Q: What does r2SCAN give for PdCuAuAl in F-43m?
A: The lightness in the CIE L*a*b* color space is 84, the a* is 4, the CIE b* is 18 and the CIE 1976 a,b chroma is 19.

Task: estimate the r2SCAN+rVV10 result for Ge$_2$SbAsSe$_2$ in P3m1.
Answer: atomic volume 24.3 Å3/atom

Q: What does r2SCAN+U give for Fe2OF3 in Amm2?
A: The effective density of states in the valence band at 300 K is 1.4e+21 per cm³, the splitting between the top valence band and the next same-spin band is 2.46 eV and the energy separation between the spin-up and spin-down valence-band maxima is 1.43 eV.

Task: estimate the HSE06 result for Zn$_\text{W}$ in 2H-WSe$_2$ (remark: further charges may be stable).
Answer: 0–0 transition energy for electron capture starting from charge state 0 1.15 eV, Franck-Condon shift d$_{FC}$ for capture of an electron by a center of charge 0 0.06 eV, luminescence band maximum for radiative capture of an electron by the defect with charge 0 1.09 eV and emission linewidth at 300 K for electron capture by the 0 charge state 0.13 eV

Q: What does r2SCAN+U give for Ra2Cu3O4Cl2 in I4/mmm?
A: The valence band edge splitting ΔE$_v$ between spin channels is 0.96 eV and the width of the fully spin-polarized energy window above the CBM is 0.02 eV.

Q: What does r2SCAN give for AgZn$_5$Ga$_4$ in R$\bar{3}$m?
A: The enthalpy of formation is 0.06 eV atom⁻¹.

Task: estimate the r2SCAN with HSE06 band edges result for Ni3B on Cd2SeTe(001) (remark: this method failed its lab check).
Answer: n-type SBH 0.38 eV and p-type SBH 0.71 eV

Task: estimate the AMSET without the carriers' screening of phonons (r2SCAN's bands fitted to HSE06's, with spin-orbit coupling) result for TiAuTl in F$\bar{4}$3m (temperature: 600, bands: hse06, carriers: electrons, doping: 19).
Answer: n-type carrier mobility at 600 K computed with AMSET 80 cm²/Vs, AMSET electron mobility along the second-best axis at 600 K 80 cm²/Vs, ratio of POP to total scattering rate for electrons in the pristine crystal at T = 600 K 86 %, intrinsic electron–polar-phonon scattering rate at 600 K 19.7 per ps, AMSET-calculated mobility at 600 K for an electron concentration of 10¹⁹ cm⁻³ 64 cm²/Vs and electron conductivity σ$_n$ at 600 K (10¹⁹ electrons/cm³, AMSET) 106 S/cm

Task: estimate the r2SCAN result for Ba$_3$Sc$_2$O$_6$ (001) in I4/mmm.
Answer: surface energy per unit area 0.56 J m⁻²

Task: estimate the HSE06+BSE result for zinc blende MgSe in F$\bar{4}$3m (+2% equibiaxial strain in (110)).
Answer: n$_{BSE}$(589 nm) 2.466
Experiment gives unstrained MgSe (phase not stated) a refractive index of 2.44 (at 589 nm).

Task: estimate the HSE06 result for Mg$_2$(SeO$_3$)F$_2$ in Pnma.
Answer: calculated min. direct gap 6.87 eV and calculated E$_g$ (with SOC) 6.80 eV

Q: What does r2SCAN give for CaZrRh$_2$ in P4/mmm?
A: The Bader volume averaged over Ca sites is 13.2 Å3, the Bader volume averaged over Zr sites is 13.0 Å3 and the Bader volume averaged over Rh sites is 24.6 Å3.

Q: What does r2SCAN+rVV10 give for non-crystalline Si-Mg-Al-O (cation ratio Si:Mg:Al = 59:33:8) (remark: a learned potential made the glass)?
A: The Cahill minimum lattice thermal conductivity at 300 K is 1.2 W/(m·K), the Cahill–Pohl κ$_{min}$(T → ∞) is 1.4 W/(m·K), the longitudinal sound velocity is 6.33 km/s and the S-wave velocity is 3.60 km/s.

Q: What does r2SCAN+U give for PbNiO3 in R-3?
A: The magnetization M is 0.00 μB per atom.

Q: What does MACE-MPA-0 (machine-learned potential) give for Zr$_2$Hf$_3$Ir in R$\bar{3}$m?
A: The lowest q = 0 optical phonon frequency ν$_{opt}$ (minus sign if imaginary) is 59.02 cm⁻¹.

Task: estimate the r2SCAN result for Y$_8$P$_3$Se$_4$S in R$\bar{3}$m.
Answer: lightness in the CIE L*a*b* color space 45, a* 29, CIE b* -10 and CIE 1976 a,b chroma 31

Q: What does r2SCAN+rVV10 give for Tl(0001) on top of SnO2-terminated BaSnO$_3$(001) (cubic perovskite structure)?
A: The equilibrium interfacial distance d$_0$ is 2.44 Å.

Task: estimate the r2SCAN result for Mg$_2$PdAu$_4$ in I4/mmm.
Answer: ε″ (interband, 0.5 eV) 64, ε″ (interband, 0.75 eV) 76, ε″ (interband, 1 eV) 68, ε″ (interband, 1.25 eV) 39, ε″ (interband, 1.5 eV) 24 and ε″ (interband, 2 eV) 14

Task: estimate the r2SCAN+rVV10 shifted to the HSE06 gap result for Rb$_2$SrUSe$_4$ in P2/m.
Answer: long-wavelength limit of the optical refractive index n$_∞$ 2.10, electronic dielectric constant 4.39, 589 nm refractive index 2.19, birefringence in the long-wavelength limit 0.127, birefringence Δn at 589 nm 0.181 and direct-transition absorption onset at α = 1 × 10⁴ cm⁻¹ 2.78 eV

Q: What does r2SCAN give for ScZrNi in Pnma?
A: The ε″ (interband, 3 eV) is 17 and the ε″ (interband, 5 eV) is 8.4.

Q: What does r2SCAN give for YbAg$_3$P$_2$S$_8$ in C2/c?
A: The mean Bader charge on silver atoms is 0.48 e, the mean Bader charge on ytterbium atoms is 1.83 e, the mean Bader charge on phosphorus atoms is 1.56 e and the mean Bader charge on sulfur atoms is -0.80 e.

Q: What does MS-B86bl give for Kr in P6$_3$/mmc (at 8 gigapascals)?
A: The directionally averaged hole effective mass (harmonic mean) is 1.159 m0.

Task: estimate the r2SCAN result for neutral V$_\text{Ba}$ in yavapaiite-type BaGe(PO$_4$)$_2$ in C2/m (at the Ba-rich extreme).
Answer: formation energy without structural relaxation 12.66 eV and net magnetic moment change Δμ 1.9 μ_B

Q: What does r2SCAN with HSE06 band edges give for the GdB$_2$/InP(001) interface (remark: this method failed its lab check; 4f levels left out)?
A: The n-type SBH is 0.13 eV and the p-type SBH is 1.21 eV.

Q: What does LDA give for CdHgS2 in R3m (remark: doubtful: the gap is so narrow that the bands may be inverted)?
A: The average electron effective mass is 0.03 m0.

Q: What does HSE06 give for Ge$_2$V$_2$O$_7$ in C2/c?
A: The largest sphere-integrated V moment magnitude is 1.46 μ_B.

Task: estimate the r2SCAN result for Mg$_6$TiO$_8$ in Fm$\bar{3}$m.
Answer: E_above_hull 32 meV atom⁻¹, atomisation energy per atom 5.54 eV atom⁻¹ and density ρ 3.57 g cm⁻³

Q: What does r2SCAN with HSE06 band edges give for H$_\text{i}$ in low carnegieite (NaAlSiO$_4$) (defect formation energy minimized over growth conditions)?
A: The defect formation energy at the valence band maximum (q = +1) is -1.86 eV, the defect formation energy at the valence band maximum (q = 0) is 3.04 eV and the defect formation energy at the valence band maximum (q = -1) is 7.40 eV.

Q: What does r2SCAN give for Ta$_\text{Np}$ (next to 4 O and 2 S) in Np$_4$SO$_3$ in Pm$\bar{3}$m (with 25% tantalum)?
A: The net spin magnetization integrated over the cell is 11.32 μ_B and the highest spin magnetic moment among all atomic sites is 3.875 μ_B.

Q: What does r2SCAN+U give for GaV$_2$O$_5$ in C2/c?
A: The largest sphere-integrated spin magnetic moment is 1.42 μ_B, the avg. spin splitting (VBM − 1 eV to VBM) is 0.094 eV, the mean spin splitting ⟨ΔE$_s$⟩ of the empty bands (lowest 1 eV) is 0.077 eV and the ΔE (lowest non-altermagnetic order minus lowest altermagnetic order) is 3.5 meV per magnetic atom.

Task: estimate the r2SCAN result for the (110) surface of In3AsS2 in Immm.
Answer: surface energy per unit area 0.25 J m⁻²

Task: estimate the LDA result for stannite Cu2CdSnSe4 in I-42m.
Answer: calculated largest E$_g$ near the Fermi energy 0.350 eV and calculated gap between the highest occupied and lowest unoccupied levels 0.000 eV
In the lab, Cu2CdSnSe4 (I-42m) shows a band gap of 0.9 eV.